CrPaS4 [C2/c] by r²SCAN => magnitude of ms(Cr) with SOC 2.68 μB, total spin mag. moment incl. SO coupling 3.00 μB per formula unit